DFT results

r²SCAN with independent particles and HSE06's gap, at long wavelengths gives MgAl10O16 (R3m, No. 160) (gap: HSE06, wavelength: 193, thickness: 500) a static refractive index in the independent-particle approximation of 1.68 and a static birefringence Δn (IPA) of 0.009. Experiment gives MgAl10O16 (spinel, Fd-3m) a refractive index of 1.729 (at 589 nm, synthetic).